First-principles data

AlRu in R-3m | MACE-MPA-0 (machine-learned potential) | volume of the conventional unit cell (hexagonal axes, Z = 3): 83.62 Å³
Sc2Ag in I4/mmm | DFT-PBEsol | volume of the conventional unit cell (6 atoms): 126.2 Å³
AgMgF3 in R-3c | DFT-r2SCAN | volume of the conventional unit cell (hexagonal axes, 30 atoms): 357.3 Å³ | volume per atom: 11.91 Å³
Pu3BiRb4Se8 in R-3m | r2SCAN+rVV10 | volume of the conventional unit cell (hexagonal axes): 1522 Å³ | number of formula units Z: 3